With r2SCAN with hybrid band edges, we obtain for the GaN–a-Sc0.6Si0.4O1.46N0.16 interface (remark: a learned potential made the glass; this method failed a lab check: barrier for electrons) a CBO (Sc0.6Si0.4O1.46N0.16 relative to GaN) of 2.52 eV. With r2SCAN+rVV10 with HSE06 band edges, we obtain for Fm-3m Pt(111)/Cmc2_1 Mg2PN3(100) (remark: this method failed a lab check: a barrier's change between two metals on one substrate) an Ec − EF at the interface of 3.38 eV and an EF − Ev at the interface of 1.77 eV. Calculations on Hf2Pd on SiGe(110) with r2SCAN with HSE06 band edges (remark: this method failed its lab check) yield an Ec − EF at the interface of 0.48 eV and an EF − Ev at the interface of 0.56 eV. With r2SCAN+rVV10 with HSE06 band edges, we obtain for the Os(10-10)/1L MoSSe (Se side down) junction (remark: this method failed a lab check: a barrier's change between two contacts, against spectra) an Ec − EF at the interface of 0.956 eV and an EF − Ev at the interface of 0.991 eV. Calculations on the PtTe2/1L WS2 junction with r2SCAN+rVV10 with HSE06 band edges (remark: this method failed a lab check: a barrier's change between two contacts, against spectra) yield an Ec − EF at the interface of 0.627 eV and an EF − Ev at the interface of 1.44 eV. Calculations on Pm-3m Ni3Si(100) on Pnma MoO3(100) with r2SCAN+rVV10 with HSE06 band edges (remark: this method failed a lab check: a barrier's change between two metals on one substrate) yield an Ec − EF at the interface of 0.22 eV and an EF − Ev at the interface of 2.98 eV. With r2SCAN with HSE06 band edges, we obtain for ErBi/Si(111) (remark: this method failed its lab check; 4f levels left out) an Ec − EF at the interface of 0.43 eV and an EF − Ev at the interface of 0.69 eV. Calculations on GdSi on Si(001), with segregated Al with r2SCAN with HSE06 band edges (remark: this method failed its lab check; 4f levels left out) yield an Ec − EF at the interface of 0.40 eV and an EF − Ev at the interface of 0.72 eV. Experiment gives Ag on Xe (solid) a Schottky barrier for electrons of 3.7 eV ((110) face, few-monolayer Xe film on clean Ag(110), inverse photoemission). Calculations on Fm-3m Ag(111) on Fm-3m Xe(111) with r2SCAN+rVV10 with HSE06 band edges (remark: this method failed a lab check: a barrier's change between two metals on one substrate) yield an Ec − EF at the interface of 2.86 eV and an EF − Ev at the interface of 4.11 eV. With r2SCAN+rVV10 with HSE06 band edges, we obtain for Pmmn CuTe(001)/F-43m ZnS(110) (remark: this method failed a lab check: a barrier's change between two metals on one substrate) an Ec − EF at the interface of 1.43 eV and an EF − Ev at the interface of 1.97 eV. With r2SCAN+rVV10 with HSE06 band edges, we obtain for Pm-3m SmRh(100)/Pbam Bi2Al4O9(001) (remark: this method failed a lab check: a barrier's change between two metals on one substrate; 4f levels left out) an Ec − EF at the interface of 0.72 eV and an EF − Ev at the interface of 3.14 eV. Calculations on P6_3/mmc Tl(10-10)/I4/mmm Bi2O2Se(112) with r2SCAN+rVV10 with HSE06 band edges (remark: this method failed a lab check: a barrier's change between two metals on one substrate) yield an Ec − EF at the interface of -0.435 eV and an EF − Ev at the interface of 1.38 eV. Calculations on P6/mmm TaB2(10-12)/F-43m CdTe(110) with r2SCAN+rVV10 with HSE06 band edges (remark: this method failed a lab check: a barrier's change between two metals on one substrate) yield an Ec − EF at the interface of 0.0677 eV and an EF − Ev at the interface of 1.22 eV. With r2SCAN with hybrid band edges, we obtain for amorphous Sn0.8Hf0.2O2 on GaN (remark: a learned potential made the glass; this method failed a lab check: barrier for electrons) a CBO (Sn0.8Hf0.2O2 relative to GaN) of -0.721 eV. With r2SCAN with HSE06 band edges, we obtain for Nb3Ga/O-terminated diamond(001) (remark: this method failed its lab check) an Ec − EF at the interface of 3.42 eV and an EF − Ev at the interface of 1.88 eV. With r2SCAN with hybrid band edges, we obtain for amorphous Ta0.8Y0.2O2.3 on Si (remark: a learned potential made the glass; this method failed its lab check) a CBO (Ta0.8Y0.2O2.3 relative to Si) of 0.759 eV and a VBO (barrier for holes) of 3.694 eV. With r2SCAN+rVV10 with HSE06 band edges, we obtain for P-3m1 PtSe2(0001)/R-3m CaCN2(11-20) (remark: this method failed a lab check: a barrier's change between two metals on one substrate) an Ec − EF at the interface of 3.98 eV and an EF − Ev at the interface of 0.87 eV. Calculations on Fm-3m NbC(100)/Fm-3m KCl(100), fit 2 with r2SCAN+rVV10 with HSE06 band edges (remark: this method failed a lab check: a barrier's change between two metals on one substrate) yield an Ec − EF at the interface of 2.26 eV and an EF − Ev at the interface of 4.33 eV. With r2SCAN with HSE06 band edges, we obtain for ScNi2Ga/InGaAs2(110) (remark: this method failed its lab check) an Ec − EF at the interface of -0.30 eV and an EF − Ev at the interface of 0.82 eV. With r2SCAN+rVV10 with HSE06 band edges, we obtain for a film of Na(110) on layered boron nitride-type BN(0001) an Ec − EF at the interface of 1.83 eV. With r2SCAN+rVV10 with HSE06 band edges, we obtain for Fm-3m TbTe(100) on I-42d AgGaSe2(101) (remark: this method failed a lab check: a barrier's change between two metals on one substrate; 4f levels left out) an Ec − EF at the interface of -0.0697 eV and an EF − Ev at the interface of 1.46 eV. Calculations on Fm-3m Pt(111) on Pn-3m SiC2N4(111) with r2SCAN+rVV10 with HSE06 band edges (remark: this method failed a lab check: a barrier's change between two metals on one substrate) yield an Ec − EF at the interface of 3.42 eV and an EF − Ev at the interface of 2.14 eV. Calculations on a film of Ni(001) on BaO-terminated BaZrO3(001) with r2SCAN+rVV10 with HSE06 band edges yield an Ec − EF at the interface of 1.75 eV. Calculations on TiSb2/4H-SiC(0001) with r2SCAN with HSE06 band edges (remark: this method failed its lab check) yield an Ec − EF at the interface of 1.25 eV and an EF − Ev at the interface of 1.89 eV. Calculations on CoAl on ZnTe(001) with r2SCAN with HSE06 band edges (remark: this method failed a lab check: a barrier's change between two contacts on one III–V crystal; this method failed a lab check: a barrier's change between two nitrides or other such compounds on Si or Ge) yield an Ec − EF at the interface of 0.73 eV and an EF − Ev at the interface of 1.23 eV. With r2SCAN+rVV10 with HSE06 band edges, we obtain for Pm-3m NiAl(110)/I4_1/a CaMoO4(112) (remark: this method failed a lab check: a barrier's change between two metals on one substrate) an Ec − EF at the interface of 0.39 eV and an EF − Ev at the interface of 4.43 eV. With r2SCAN with HSE06 band edges, we obtain for AuCu/Si(111) (remark: this method failed its lab check) an Ec − EF at the interface of 0.66 eV and an EF − Ev at the interface of 0.46 eV. Calculations on P4/nmm ZrSiS(001)/Pm-3m KHgF3(100) with r2SCAN+rVV10 with HSE06 band edges (remark: this method failed a lab check: a barrier's change between two metals on one substrate) yield an Ec − EF at the interface of -0.01 eV and an EF − Ev at the interface of 2.18 eV. Calculations on Ti3Rh5/Si(001) with r2SCAN with HSE06 band edges (remark: this method failed its lab check) yield an Ec − EF at the interface of 0.54 eV and an EF − Ev at the interface of 0.58 eV. With r2SCAN+rVV10 with HSE06 band edges, we obtain for P63/mmc AlTi4N3(0001) on R-3c NdAlO3(10-11) (remark: this method failed a lab check: a barrier's change between two metals on one substrate; 4f levels left out) an Ec − EF at the interface of 1.66 eV and an EF − Ev at the interface of 4.01 eV. Calculations on MgCu2/SiGe(110) with r2SCAN with HSE06 band edges (remark: this method failed its lab check) yield an Ec − EF at the interface of 0.68 eV and an EF − Ev at the interface of 0.35 eV. Calculations on the 4H-SiC–a-Al0.8Ge0.2O1.6 interface with r2SCAN with hybrid band edges (remark: a learned potential made the glass; this method failed a lab check: barrier for electrons) yield a CBO (Al0.8Ge0.2O1.6 relative to 4H-SiC) of 0.841 eV.